Simulation summary

We ran r2SCAN+rVV10 on orthorhombic RuBi2O7 in Ima2 and found that its volume of the unit cell is 610.4 Å³ and its number of formula units Z is 4. We ran rev-vdW-DF2 on rhombohedral Cd4MgSeTe4 in R3m and found that its cell volume V (hexagonal axes) is 1034 Å³, its number of atoms in the cell is 30 and its volume per atom is 34.46 Å³.